BeCdSn2As4 [I-4, tetragonal], C_As center, at the chemical potential limit most favorable to the defect; r2SCAN+rVV10 with HSE06 band edges; defect formation energy ΔH_D,q (q = 0, E_F = E_V) 2.85 eV; defect formation energy ΔH_D,q (q = -1, E_F = E_V) 2.87 eV